MAX-phase Hf2SnN
functional: HSE12s
cell volume V: 132.9 Å³
number of atoms in the cell: 8